DFT results

[PBEsol, at the ground state's structure] N-melilite (Y2Si3O3N4): estimated energy separation from the Ce³⁺ 5d state to the conduction band minimum = 0.42 eV
[r²SCAN+rVV10] P-3m1 Pr2O3(01-11) on I4122 CdAs2(100): work of separation per unit area = 0.65 J/m2, d_min (film–substrate) = 2.19 Å, interface dipole barrier = -1.49 eV
[r²SCAN] orthorhombic PtRh2Zn (space group Cmmm): ΔEf = -0.2 eV atom⁻¹
[r²SCAN+DMFT at 600 K with a fixed double counting] orthorhombic ordered MoFeGe0.25Si0.75 (space group Pmn2_1), double counting: fixed, bands: r2scan, kelvin: 600: magnetic-ion PDOS normalized to the total DOS at the poorer DMFT gap edge (0 when the gap is absent or determined by a wide band) = 0.00 %